According to r2SCAN meta-GGA, Ag4ZnS3 in No. 29 has a unit-cell volume (Z = 8) of 1289 Å³.
At the r2SCAN+rVV10 level, Zn2SeS in No. 115 shows a unit-cell volume of 83.54 Å³ and a number of formula units Z of 1.
According to GGA-PBEsol, AsGaAl2N4 in Pm has a unit-cell volume (Z = 1) of 91.98 Å³.
At the DFT-LDA level, Sr2RuHfO6 in No. 87 shows a unit-cell volume (Z = 2) of 247.1 Å³.
According to EAM (force field), L1₂-ordered Pd3Ag has a unit-cell volume (Z = 1) of 60.68 Å³.
At the MACE-MPA-0 (machine-learned potential) level, Zr2CrWTa4C8 in P-1 shows a unit-cell volume of 179.5 Å³ and a number of atoms in the cell of 16.
According to r2SCAN meta-GGA, MgSiO3 post-perovskite in No. 63 has a unit-cell volume of 162.5 Å³ and a number of formula units Z of 4.
At the GGA-PBEsol level, CuInBr4 in No. 82 shows a unit-cell volume of 369.0 Å³, a number of formula units Z of 2 and a volume per atom of 30.75 Å³.
At the PET-MAD-S 1.6 (machine-learned potential) level, MnP-type PtSi shows a unit-cell volume of 121.3 Å³ and a number of atoms in the cell of 8.
According to PET-OMat-S (machine-learned potential), ordered AgAlSe0.5S1.5 in No. 5 has a unit-cell volume of 359.5 Å³ and a number of atoms in the cell of 16.
According to r2SCAN+rVV10, Ba2HgGe in No. 225 has a unit-cell volume (16 atoms) of 539.2 Å³.
At the OFR2 level, NbIr in No. 123 shows a unit-cell volume (Z = 1) of 31.36 Å³ and a volume per atom of 15.68 Å³.
At the PET-MAD-S 1.6 (machine-learned potential) level, TiC in No. 194 shows a unit-cell volume of 48.62 Å³ and a number of formula units Z of 2.
According to DFT-LDA, Y2ZrZn3 in No. 12 has a unit-cell volume (Z = 2) of 232.3 Å³ and a volume per atom of 19.36 Å³.
According to GGA-PBEsol, layered LiCoO2 in R-3m has a unit-cell volume (hexagonal axes) of 94.80 Å³ and a number of formula units Z of 3.
According to GGA-PBEsol, TaMnCoAl in No. 216 has a unit-cell volume of 202.9 Å³, a number of atoms in the cell of 16 and a volume per atom of 12.68 Å³.
According to r2SCAN+rVV10, ordered Zr1.5Ti1.5W2Se3S7 in No. 143 has a unit-cell volume (30 atoms) of 644.1 Å³.
According to r2SCAN+rVV10, Bi2Sn2S5 in P-3m1 has a unit-cell volume of 227.8 Å³, a number of atoms in the cell of 9 and a volume per atom of 25.31 Å³.
According to AM05, 9R-BaRuO3 in R-3m has a unit-cell volume (hexagonal axes) of 613.6 Å³ and a number of atoms in the cell of 45.
According to HSE06 hybrid DFT, In2RuO6 in No. 19 has a unit-cell volume of 439.6 Å³ and a number of formula units Z of 4.
According to TM, MnN in No. 139 has a unit-cell volume (4 atoms) of 35.45 Å³ and a volume per atom of 8.863 Å³.
According to r2SCAN+U, Na5Fe4O9 in No. 44 has a unit-cell volume (36 atoms) of 499.0 Å³.
According to rev-vdW-DF2, Cd2ZnF6 in No. 71 has a unit-cell volume of 224.7 Å³ and a number of atoms in the cell of 18.
At the PET-OMAD-S (machine-learned potential) level, wurtzite SiC shows a unit-cell volume of 41.42 Å³ and a number of formula units Z of 2.